Ag2In2GaSn3 in C222; DFT-r2SCAN; cell volume (Z = 2) 373.0 Å³; volume per atom 23.31 Å³
BaSrBi10 in C2/m; DFT-r2SCAN (remark: doubtful: it relaxed to a cell whose proportions differ from the given one's by over 8%); cell volume 854.9 Å³; number of formula units Z 2
HfZr5Ga3N3 in Cm; DFT-r2SCAN; unit cell volume (24 atoms) 384.6 Å³
Ti3Ni2AgAl15 in Cm; DFT-PBEsol; cell volume (Z = 2) 652.0 Å³
CsNa2Sb in Fm-3m; DFT-PBE; volume of the conventional unit cell 539.2 Å³; number of formula units Z 4
TlCdSbBr6 in P312; r2SCAN+rVV10; unit-cell volume 312.3 Å³; number of atoms in the cell 9; volume per atom 34.70 Å³
V2Ru3Te in I4/mmm; DFT-r2SCAN; cell volume (Z = 4) 430.3 Å³
GaNbC2 in P63mc; DFT-PBEsol; unit cell volume (8 atoms) 105.0 Å³; volume per atom 13.12 Å³
GeBiTe3 in R-3; r2SCAN+D3(BJ); unit cell volume (hexagonal axes, Z = 6) 1018 Å³
TaRh2Zn in Fm-3m; DFT-HSE06; conventional cell volume 232.6 Å³; number of atoms in the cell 16
Ti3V2O9 in C2/c; DFT-HSE06; volume of the unit cell 574.6 Å³; number of formula units Z 4; volume per atom 10.26 Å³
InGaSc5Sb7 in R3m; PET-OMat-S (machine-learned potential); unit-cell volume (hexagonal axes, Z = 3) 1486 Å³